manganese selenophosphate in R-3, no. 148 by r2SCAN+rVV10 -> mean on-site interatomic force constant (IFC) for Mn 62 N/m, mean on-site interatomic force constant (IFC) for P 295 N/m, mean on-site interatomic force constant (IFC) for Se 122 N/m
half-Heusler HoPtSb by DFT (r2SCAN) -> mean on-site interatomic force constant (IFC) for Ho 159 N/m, mean on-site interatomic force constant (IFC) for Pt 113 N/m, mean on-site interatomic force constant (IFC) for Sb 137 N/m